Simulation summary

TaCu2Al5 (space group I4/mmm) / HSE06 / energy of formation: -0.21 eV per atom
Tl2BaSe2 (space group R-3m) / r2SCAN / energy of formation: -1.16 eV per atom
NaAlH4 (space group I41/a) / optB86b-vdW / energy of formation: -0.20 eV per atom [lab value: formation enthalpy -27 kcal/mol, or -0.195 eV/atom (298 K)]
Rb2(NH2)Cl (space group R-3m) / r2SCAN+rVV10 / energy of formation: -0.80 eV per atom
CaMgTe2 (space group P3m1) / r2SCAN+rVV10 / energy of formation: -1.36 eV per atom
SrTiGeO5 (space group C2/c) / r2SCAN / energy of formation: -2.86 eV per atom
Cs2TlBiF6 (space group Fm-3m) / r2SCAN / energy of formation: -2.60 eV per atom
ScHSSe (space group Cmc2_1) / LDA (remark: doubtful: it includes the strain energy of another functional's geometry) / energy of formation: -1.21 eV per atom